- Mo₅NiRh₆ (Immm, no. 71): r²SCAN absorption cross section per particle volume (C_abs/V) for a small sphere immersed in water, 400 to 700 nm 7.0 μm²/μm³, absorption cross section per particle volume (C_abs/V) for a small sphere immersed in water, 700 to 1350 nm 2.2 μm²/μm³
- Ba₂HfSnO₆ (Fm-3m, no. 225): r²SCAN main component Vzz of the EFG tensor at Ba 0.00 ×10²¹ V/m², main component Vzz of the EFG tensor at Hf 0.00 ×10²¹ V/m², main component Vzz of the EFG tensor at Sn 0.00 ×10²¹ V/m², main component Vzz of the EFG tensor at O 5.25 ×10²¹ V/m², (Vxx − Vyy)/Vzz at the O site 0.00, modulus of the oxygen nuclear quadrupole coupling e²Qq/h 3.25 MHz
- alpha-stannous selenide, at 300 kelvin: r²SCAN+rVV10 phonon thermal conductivity (κph) 1.8 W m⁻¹ K⁻¹, κL (isotopically pure) 1.8 W m⁻¹ K⁻¹, lattice thermal conductivity at a grain size of 100 nm 1.4 W m⁻¹ K⁻¹, phononic thermal diffusivity 1.2 mm²/s, constant-volume volumetric heat capacity ρc_v 1.48 MJ/(m³ K), heat-capacity-weighted anharmonic linewidth (% of frequency) 1.7 [expt.: thermal conductivity 1 W/(m K) (polycrystal, 300 K, total)]
- Tl₂BiGaO₄ (Pmn2₁, no. 31): r²SCAN+rVV10 a-axis hole effective mass 0.61 mₑ, b-axis hole effective mass 2.1 mₑ, hole effective mass along the c axis 2.5 mₑ
- hexagonal yttrium trihydroxide: GW (G0W0 from r²SCAN) computed direct band gap 6.72 eV, quasi-particle pole strength at the valence band top 0.79, spectral weight of the quasiparticle peak at the CBM 0.86, computed E_gap with SO coupling 6.72 eV, computed smallest same-k valence-to-conduction gap with SOC 6.72 eV
- Tl₂O₃ (dithallium trioxide) (Ia-3, no. 206): r²SCAN L* value 53, CIELAB a* 0.00, b* (CIELAB color) 1, CIELAB chroma 1
- SrAuSi₃ (I4mm, no. 107): r²SCAN elastic tensor component C11 137 GPa, elastic tensor component C12 67.3 GPa, elastic tensor component C13 61.8 GPa, elastic tensor component C33 150 GPa, elastic tensor component C44 60.7 GPa, elastic tensor component C66 38.9 GPa
- BaZr₄(PO₄)₆ (R-3, no. 148): r²SCAN energy offset between the first and second valence bands 0.00 eV
- K₃LiPb₂Sn₂ (Cmcm, no. 63): r²SCAN number of 5s electrons per tin atom in filled states 1.6, Sn 5s-band center vs. VBM (occupied states) -6.34 eV, number of 5p electrons per tin atom in filled states 3.0, Sn 5p-band center vs. VBM (occupied states) -1.57 eV
- CdPuF₆ (R-3m, no. 166): r²SCAN+U number of 2p electrons per fluorine atom in filled states 5.6, F 2p-band center vs. VBM (occupied states) -3.02 eV
- Ba₂AgAu₄Si₃ (P-4m2, no. 115): r²SCAN mean interband ε″ (800–2500 nm) 26
- Li₂Ga (Cmcm, no. 63): r²SCAN unscreened intraband plasma energy 5.45 eV, minimum unscreened plasma energy over polarizations 4.55 eV, lowest plasmon frequency 12.36 eV, opaque-surface solar absorptance α_sol 46 %, T_lum (film thickness 10 nm) 30 %, width of the photon-energy range with hyperbolic dispersion 0.00 eV
- Mg2Zn (Pnma): r²SCAN number of 3d electrons per zinc atom in filled states 10, occupied Zn 3d band center relative to the Fermi level -7.63 eV
- smithite (AgAsS₂), (001) surface: r²SCAN surface energy σ 0.10 J/m2
- RbMnZrF7 (Cmcm): r²SCAN+U main component Vzz of the EFG tensor at Rb -4.77 ×10²¹ V/m², (Vxx − Vyy)/Vzz at the Rb site 0.63, modulus of the rubidium nuclear quadrupole coupling e²Qq/h 15.4 MHz, highest NQR transition frequency for Rb 8.20 MHz, main component Vzz of the EFG tensor at Mn -1.68 ×10²¹ V/m², (Vxx − Vyy)/Vzz at the Mn site 0.21
- BaCuScSe3 (P21/m): r²SCAN+rVV10 cell volume per atom 24.7 Å³/atom
- C₇H₂F₄N₂O (P2₁/c, no. 14): r²SCAN+rVV10 electron effective mass along a direction 13° from the reciprocal axis c* 0.69 mₑ, electron m* (∥ b) 0.71 mₑ, electron effective mass in a direction tilted 13 degrees from the a axis 0.80 mₑ
- Mg₂HgS₂Te (Imm2, no. 44): vdW-DF directionally averaged hole effective mass (harmonic mean) 0.635 mₑ
- BaRh(PO₄)₂ (C2/m, no. 12), at 300 kelvin: r²SCAN ω at 50% κph accumulation (100 nm grains) 106 1/cm, ω at 90% κph accumulation (100 nm grains) 391 1/cm
- PbMg₂Cl₆ (P-31m, no. 162): MACE-MPA-0 (machine-learned potential) enthalpy of formation -1.74 eV per atom
- BaPt3Cu2 (P6/mmm): LDA mean formation energy of a set of vacancies 1.66 eV
- CsLiFe₂I₈ (P-3, no. 147): r²SCAN+U+rVV10 effective mass of electrons 11.00 mₑ
- MgNiCoO₄ (Imma, no. 74): r²SCAN+U main component Vzz of the EFG tensor at Mg 0.89 ×10²¹ V/m², (Vxx − Vyy)/Vzz at the Mg site 0.82, modulus of the magnesium nuclear quadrupole coupling e²Qq/h 4.30 MHz, highest NQR transition frequency for Mg 1.17 MHz, main component Vzz of the EFG tensor at Ni -7.97 ×10²¹ V/m², (Vxx − Vyy)/Vzz at the Ni site 0.19
- SrCa2Ga3 (P4/mmm): r²SCAN free-carrier plasma energy averaged over all directions 5.932 eV, Drude plasma frequency for light polarized in the basal plane 6.129 eV, unscreened plasma frequency along c 5.518 eV, ⟨ρλ⟩ (orientational average) 12.17 10⁻¹⁶ Ω m², product of resistivity and electron mean free path in the ab plane 11.75 10⁻¹⁶ Ω m², c-axis resistivity–mean free path product 13.09 10⁻¹⁶ Ω m²
- BaAuF₆ (P-1, no. 2): HSE06 largest sphere-integrated Au moment magnitude 0.41 μ_B, largest sphere-integrated F moment magnitude 0.21 μ_B
- Sc3NiPd2Sn3 (P-62m): r²SCAN cell volume per atom 18.7 Å³/atom
- TaSi (Pnma, no. 62), +1% [001] uniaxial strain, lateral dimensions fixed: LDA (VWN) density of electronic states g(E) within roughly 0.2 eV on either side of the Fermi level 0.541 states/eV per atom
- TiRh3 (Pm-3m): optB86b-vdW enthalpy of formation -0.64 eV per atom
- CaLaAgTe₃ (P2₁/m, no. 11), magnesium on the lanthanum site, optimal growth conditions for forming the defect: r²SCAN+rVV10 with HSE06 band edges formation energy with the Fermi level at midgap 0.95 eV
- α-sodium aluminum dioxide (R-3m, no. 166): r²SCAN density 3.62 g/cm³, signed distance to the hull of all other phases (positive above) 29 meV per atom, energy of cohesion 5.37 eV per atom [expt.: density 3.61 g/cm³ (α-NaFeO2 type, high-pressure form, synthesised at 110 kbar and 900 C)]
- Zr₅Co₂Rh (I4/mcm, no. 140): r²SCAN enthalpy of formation -0.31 eV per atom
- Sc2RuGe2 (Immm): HSE06 computed band gap 0.00 eV